{"formula": "tetragonal Sc₃AgC", "sg": "I4/mcm", "xc": "DFT-r2SCAN", "lightness in the CIE L*a*b* color space": 74, "CIE a*": -2, "b* value": -3, "C*ab": 3}
{"formula": "(0001) hexagonal Zr₃W₂GaC₄ surface", "sg": "P6₃/mmc", "xc": "DFT-r2SCAN", "surface energy [J/m2]": 2.50}
{"formula": "orthorhombic WNiRh₂", "sg": "Pmmn", "xc": "DFT-r2SCAN", "maximum ρλ over the transport axes [×10⁻¹⁶ Ω m²]": 19.5}
{"formula": "hexagonal CdTe", "xc": "r2SCAN+rVV10", "electron density-of-states effective mass [m_0]": 0.097, "CB effective density of states at 300 K [per cm³]": 7.6e+17, "gap to the next-higher conduction band [eV]": 0.70, "hole effective mass mh* [m_0]": 0.85, "valence-band density-of-states effective mass [m_0]": 1.3, "effective valence band density of states (300 K) [per cm³]": 3.8e+19, "experimental value": "CdTe (zincblende, F-43m): hole mass = 0.75 m_e (300 K)"}
{"formula": "ZrAgAu", "sg": "P21/m", "xc": "DFT-r2SCAN", "maximum local spin magnetic moment μ_spin within a sphere [Bohr magnetons]": 0.29}
{"formula": "tetragonal ZrRhCu₂", "sg": "I4/mmm", "xc": "DFT-r2SCAN", "electron–phonon mass-enhancement parameter λ": 0.25, "relative contribution of the three lowest phonon branches to λ [%]": 57, "superconducting transition temperature [K]": 0.00, "Tc (anisotropic) [K]": 0.00, "electronic specific heat coefficient γ including electron-phonon enhancement [mJ/(K² mol of formula units)]": 4.0, "N(EF) for both spins [per eV per atom]": 0.34}
{"formula": "orthorhombic Ba₂InGaO₅", "sg": "Imma", "case": "at 300 kelvin", "xc": "DFT-r2SCAN", "frequency at which the normalised accumulated lattice thermal conductivity for 100 nm crystallites reaches 50% [cm⁻¹]": 89, "frequency at which the normalised accumulated lattice thermal conductivity for 100 nm crystallites reaches 90% [cm⁻¹]": 448}
{"formula": "orthorhombic MnReGa₂Si₂", "sg": "Imma", "xc": "DFT-r2SCAN", "formation energy per atom [eV per atom]": -0.21}
{"formula": "monoclinic HfO₂", "case": "Heᵢ diffusion, net charge 0", "xc": "RPA+ on HSE06's orbitals", "remark": "this method missed its lab check", "activation energy for migration in the (1 0 0) plane [eV]": 1.82}
{"formula": "rhombohedral MgNiBr₄", "sg": "R3̄m", "xc": "r2SCAN+rVV10", "remark": "the magnetic order is undecided", "largest atomic magnetic moment [Bohr magnetons]": 1.55, "magnetisation μ0M [T]": 0.16, "energy change from FM to the most stable non-FM ordering [meV per magnetic atom]": 0.0}
{"formula": "Ta2CoIrSn2", "sg": "Pm", "xc": "DFT-r2SCAN", "modulus of rigidity [GPa]": 86.5, "Young's modulus of elasticity [GPa]": 225, "Poisson's ratio ν": 0.30, "mass density [g/cc]": 12.7, "B [GPa]": 187, "universal elastic anisotropy (AU)": 0.01}
{"formula": "tetragonal BaLa₅S₈", "sg": "I4̄", "xc": "DFT-r2SCAN", "nearest-neighbour bond length d(La–S) [angstrom]": 2.91, "nearest-neighbour bond length d(Ba–S) [angstrom]": 3.08}